Simulation summary

Within r²SCAN, a (001) slab of CNbTa in #12 (top layer C, then Ta and, on the other side, top layer Nb, then Nb) is found to have an averaged surface energy E<sub>surf</sub> of 3.67 J m⁻² and a tensile surface stress averaged over both faces and all in-plane directions of 2.6 N/m.
A (0001) slab of BiInS<sub>2</sub> in #166 (top layer S, then In and, on the other side, top layer Bi, then S) was studied in r²SCAN+rVV10, where its averaged surface energy E<sub>surf</sub> equals 0.82 J m⁻² and its tensile surface stress averaged over both faces and all in-plane directions equals 0.0 N/m.